Sr₂Ca₃CdO₆ (Fddd), interstitial hydrogen atom by the study of a defect in HSE06 (with r2SCAN's lattice and size correction) -> HSE06 donor ionisation energy of interstitial hydrogen (level below E_C) 0.82 eV, HSE06 defect acceptor level above the VBM 3.55 eV, deepest defect transition level measured from the nearer of the VBM and CBM (HSE06) 0.82 eV, H⁺ interstitial formation energy at the valence band edge with respect to gas-phase H₂ (HSE06 hybrid functional) -1.46 eV